Calculated properties

tetragonal Ti4MgN5 (space group I4/m) (wavelength: 633, thickness: 10) was studied in r²SCAN, for the best-conducting or the mean polarisation, where its Epl of the lowest plasmon mode (best-conducting or average polarization) equals 2.26 eV.

hexagonal Ru3W (space group P-6m2) was studied in r²SCAN, for the best-conducting or the mean polarisation (remark: above a zero of ε1 at 1.17 eV that is too damped to count), where its Epl of the lowest plasmon mode (best-conducting or average polarization) equals 10.90 eV.

Li2PtIn (space group P63/mmc) was studied in r²SCAN, for the best-conducting or the mean polarisation, where its Epl of the lowest plasmon mode (best-conducting or average polarization) equals 7.37 eV.